DFT results

With DFT-HSE06, we obtain for O8 Se1 Te3 in C2, monoclinic (at a pressure of 8 GPa) a maximum distance from Se to its first-shell neighbors of 1.683 Å and a ΔV/V of -14.54 %.